Within strained cells' stresses (r2SCAN), SrHgO2 in R-3m (temperature: 300, bands: hse06, carriers: holes, doping: 19) is found to have an AMSET input longitudinal modulus of 82 GPa.
Within r2SCAN+rVV10, Ca2ZnSiI in R3m is found to have a density of 3.89 g/cm3, an energy of cohesion of 3.40 eV atom⁻¹ and an electronic DOS g(EF) of 0.274 per eV per atom.
A15 Mo3Si was studied in LDA, where its density of states within about 0.2 eV of the Fermi energy equals 0.489 states/eV per atom.
Within r2SCAN, Sn4OsCa in No. 140 is found to have a formation energy per atom of -0.20 eV atom⁻¹.